Calculations on the Be self-interstitial in RbZnBe3F9 [P-6c2, no. 188] with r²SCAN with HSE06 band edges (remark: further charges may be stable) yield a ZPL energy for hole capture by the +1 charge state of 5.66 eV, a reorganisation energy λ for hole capture by a centre of charge +1 of 2.42 eV, a ⟨ħω⟩ (h⁺ capture, initial q = +1) of 57 meV, a crossing-point barrier for nonradiative multiphonon hole capture by the center in charge state +1 of 1.08 eV, a free-to-bound emission peak (radiative hole capture, initial q = +1) of 3.24 eV and an emission FWHM at 300 K for hole capture in charge state +1 of 0.98 eV.

Calculations on Co at an interstitial site in O-Al-Hf glass (25 at.% Al and 12.5 at.% Hf, balance O) (mean over sites) with hybrid DFT (HSE06) (remark: this method missed its lab check; a learned potential made the glass) yield an Et − EV, vertical transition +1 → +2 of 1.78 eV, a vertical trap depth below the conduction band edge for q = +1 → +2 of 3.96 eV, an Et − EV, vertical transition 0 → +1 of 2.96 eV and a vertical trap depth below the conduction band edge for q = 0 → +1 of 2.81 eV.

With DFT (r2SCAN), we obtain for ScTa4Ru5 [P4/mmm, no. 123] an imaginary dielectric function ε2 (interband only) at 3 eV of 27 and an imaginary dielectric function ε2 (interband only) at 5 eV of 14.

Calculations on Pd6GaBi [P4/mmm, no. 123] with DFT (r2SCAN) yield a real relative permittivity (n² − k²) at 633 nm of -5.0 and an imaginary relative permittivity (2nk) at 633 nm of 43.